At the PET-OMat-S (machine-learned potential) level, MoPt (P-6m2) shows a conventional cell volume (Z = 1) of 30.97 Å³ and a volume per atom of 15.48 Å³.
At the r²SCAN+U level, Co3U2O8 (Pnnm) shows a conventional cell volume of 324.5 Å³ and a number of formula units Z of 2.
At the HSE06+D3 level, roquesite (CuInS2) shows a conventional cell volume of 330.1 Å³ and a number of atoms in the cell of 16.
At the r2SCAN level, SrCuAs (I41md) shows a conventional cell volume (Z = 4) of 267.8 Å³.
According to PBEsol, AlInGa6As2Sb6 (Cm) has a conventional cell volume of 892.4 Å³ and a number of atoms in the cell of 32.
According to r2SCAN, Sr4SnO5 (Cm) has a conventional cell volume (160 atoms) of 2755 Å³.
According to PBE+U, EuCdZn10 (I41/amd) has a conventional cell volume of 820.3 Å³ and a number of formula units Z of 4.
According to HISS, BaPtSnGe2 (I4mm) has a conventional cell volume (Z = 2) of 230.5 Å³.